crystal  symmetry  system  functional  result
hexagonal CaCdSn  No. 186  -  HSE06  lowest zone-center optical phonon frequency (negative if imaginary) 71.78 1/cm
BaPd2As2  P4/mmm  -  r2SCAN  optical dielectric constant (real part, 633 nm) 1.9; imaginary part of the dielectric constant at a wavelength of 633 nm 9.7
monoclinic SrCo(PO4)2  No. 12  -  r2SCAN with spin–orbit coupling  MAE density 0.15 MJ/m³; MCA energy 0.13 meV per magnetic atom
hexagonal Mg2Al  No. 194  -  r2SCAN  volume 20.4 Å³ per atom
4H-SiC  -  interstitial O atom complexed with a Sc substitutional on Si  r2SCAN  metastable (-2/-3) CTL above the VBM 1.62 eV
MgTaRuIr  F-43m  -  PET-OMAD-S (machine-learned potential)  E_f -0.50 eV/atom
monoclinic RbC2N2Br  No. 12  on the lattice of KC2N2Br  r2SCAN  lowest zone-center optical phonon frequency (negative if imaginary) -124.9 1/cm
uklonskovite (NaMg(SO4)F·2H2O)  -  -  r2SCAN  average phonon frequency of the Na atoms 166 1/cm; average phonon frequency of the Mg atoms 337 1/cm; average phonon frequency of the H atoms 1712 1/cm; average phonon frequency of the S atoms 682 1/cm; average phonon frequency of the O atoms 478 1/cm; average phonon frequency of the F atoms 294 1/cm